Computed values

At the r²SCAN level, tetragonal MnSiSm in P4/nmm shows a solar absorptance at zero transmittance of 50 %, a T_vis of a 10 nm film of 26 %, a width of the hyperbolic region of 0.00 eV and an average interband ε₂ between 800 and 2500 nm of 25.